Simulation summary

formula	symmetry	case	theory	remark	result	observed
monoclinic BaSrMgSi2O7	P21	-	DFT-r2SCAN	signs depend on the cell's orientation	electro-optic coefficient r43 -0.50 pm/V; electro-optic coefficient r32 -0.34 pm/V; electro-optic coefficient r63 0.30 pm/V; electro-optic coefficient r52 0.28 pm/V; electro-optic coefficient r41 0.17 pm/V; electro-optic coefficient r22 0.12 pm/V	-
rhombohedral Sn6Si3Ge	R3m	uniaxially strained by +0.5% along [11-20]	DFT (LDA)	-	atomic volume 27.5 A^3/atom	-
trigonal K6V3Cl14	P3	-	r2SCAN+U+rVV10	-	distance to the convex hull 73 meV per atom; mass density 2.31 g/cc	-
tetragonal BaAgTeF	P4/nmm	electrons in the conduction band	r2SCAN+SOC	-	300 K Seebeck coefficient when doped to 1e+18 carriers per cubic centimeter -347 μV/K; 300 K Seebeck coefficient when doped to 1e+19 carriers per cubic centimeter -164 μV/K; 300 K Seebeck coefficient when doped to 1e+20 carriers per cubic centimeter -62 μV/K	-
amorphous silicon magnesium phosphorus oxide (Mg/(Si+Mg+P) = 0.21, P/(Si+Mg+P) = 0.21)	-	-	r2SCAN+rVV10	a learned potential made the glass	dielectric constant (electronic part) 2.31; static dielectric constant 5.03	-
Cu3Si (tricopper silicide)	-	(0001) slab, roughly 8 Å in thickness, outermost Cu sites occupied by Ag	BLYP	doubtful	average DOS within approximately ±0.2 eV of the Fermi level 0.383 states/eV per atom	-
monoclinic Ga2Al2N3As	Cm	cell parameters taken from Ga2Al2N3P	DFT (LDA)	-	average DOS within approximately ±0.2 eV of the Fermi level 0.064 states/eV per atom	-
YSbF8	P21/m	electrons	r2SCAN+SOC	-	900 K Seebeck coefficient when doped to 1e+18 carriers per cubic centimeter -630 μV/K; 900 K Seebeck coefficient when doped to 1e+19 carriers per cubic centimeter -432 μV/K; 900 K Seebeck coefficient when doped to 1e+20 carriers per cubic centimeter -240 μV/K; 900 K Seebeck coefficient when doped to 1e+21 carriers per cubic centimeter -80 μV/K	-
tetragonal Ni14ZnSn	P4/mmm	-	DFT-r2SCAN	-	total DOS at the Fermi energy calculated with SOC 1.08 per eV per atom	-
(1 1 0)-oriented monoclinic BeAs2 surface	C2/c	terminated by 2 As, with BeAs beneath, from the bulk band edges	DFT-HSE06	-	surface ionization potential (IP) 5.54 eV	-
orthorhombic AgSc2InTe4	Cmcm	-	r2SCAN+rVV10	-	electric field gradient V_zz at Ag 2.78 ×10²¹ V/m²; η_Q(Ag) 0.53; electric field gradient V_zz at Sc 0.83 ×10²¹ V/m²; η_Q(Sc) 0.11; unsigned quadrupole coupling constant (QCC) of Sc 4.39 MHz; highest nuclear quadrupole resonance frequency of scandium 0.940 MHz	-
monoclinic Sr4YTi5O15	C2/m	-	r2SCAN+U	-	computed band gap E_g 0.00 eV	-
tetragonal LiLa2Pt4Si3	P-4m2	-	DFT-r2SCAN	-	ε_2 at 3 eV excluding the intraband (Drude) term 9.3; ε_2 at 5 eV excluding the intraband (Drude) term 8.5	-
monoclinic C14H6Cl2F4N6	P21/c	-	r2SCAN+rVV10	-	splitting of the top two valence bands 0.00 eV	-
orthorhombic Sc2Zr2Co2In5	Pbam	-	DFT-r2SCAN	-	bulk modulus B 88 GPa	-
Y3ScO6	R3	temperature: 300	r2SCAN+rVV10	-	lattice contribution to the thermal conductivity at room temperature, maximized over direction (Boltzmann equation, r2SCAN functional) 9.97 W/(m K); isotope-pure κ_ph at room temperature, averaged over directions (BTE, r2SCAN) 9.57 W/(m K); four-phonon scattering fraction for heat-carrying modes at room temperature from the Boltzmann transport equation with r2SCAN 3.0 %; phonon mean free path at 50% cumulative lattice thermal conductivity at room temperature (BTE, r2SCAN) 83.6 nm; r2SCAN phonon thermal conductivity in the a direction at room temperature from Boltzmann transport theory 9.97 W/(m K); b-axis lattice thermal conductivity at room temperature from the Boltzmann transport equation with r2SCAN 9.97 W/(m K)	-
cubic Pb (lead)	Fm-3m	-	revPBE+D3	-	G_iso 13.9 GPa; isotropic modulus of elasticity E 37.8 GPa; polycrystalline Poisson's ratio ν 0.363; elastic tensor component C11 55.3 GPa; elastic tensor component C12 41.3 GPa; elastic tensor component C13 41.3 GPa	shear modulus 5.4 GPa (polycrystal, rolled), Young's modulus 16 GPa, Poisson's ratio 0.43 (298 K), C11 48 GPa (fcc, single crystal), C12 42.3 GPa (fcc, 298 K)
cubic TiMnFeAl	F-43m	-	GAM	doubtful	average DOS within approximately ±0.2 eV of the Fermi level 0.688 states/eV per atom; Fermi-surface average of v_F 2.918 10⁵ m/s; DOS spin polarization near E_F -7.48 %; maximum local spin moment 2.951 μB	-
tetragonal Ba2SrMg	P4/mmm	-	DFT-r2SCAN	-	real part of the dielectric constant at a wavelength of 633 nm -5.0; imaginary part of the dielectric function at 633 nm 6.3	-
Nb2RhZn	Pmmm	-	DFT-r2SCAN	-	G 70.6 GPa; elastic modulus (E) 189 GPa; Poisson's ratio 0.34; mass density 9.38 g/cc; modulus of hydrostatic compression 192 GPa; universal anisotropy factor A_U 3.4	-
(1 1 0)-oriented tetragonal Pb3Sn2S3Se2 surface	I4mm	11.8-Å-thick slab	DFT-HSE06	-	surface electron affinity χ 2.98 eV	-
orthorhombic Zn2GaO2N	Cmc21	temp. 600 K	DFT-r2SCAN	-	lattice thermal conductivity κ_L 16 W/(m K); lattice contribution to thermal conductivity in the isotopically pure limit 16 W/(m K); lattice thermal conductivity at a grain size of 100 nm 8.5 W/(m K); lattice thermal diffusivity 4.8 mm²/s; constant-volume heat capacity 3.29 MJ/(m³ K); heat-capacity-weighted anharmonic linewidth-to-frequency ratio in percent 2.3	-
tetragonal ZnGaAl	I4mm	-	DFT-r2SCAN	-	volume-normalized absorption cross section of a small nanosphere in water (400–700 nm) 2.8 μm²/μm³; volume-normalized absorption cross section of a small nanosphere in water (700–1350 nm) 1.1 μm²/μm³	-
rhombohedral Mn3V(PO4)6	R3	-	r2SCAN+U	-	worst-axis resistivity scaling figure of merit ρ_0 × λ 177 ×10⁻¹⁶ Ω m²; spin polarization of the current 98 %	-